Calculations on Zn₂CdSTeSe (space group Cm) with vdW-DF-C09 yield an energy of mixing from CdZn2STe2 and CdZn2SSe2 in the P3m1 structure of 5.202 meV/atom.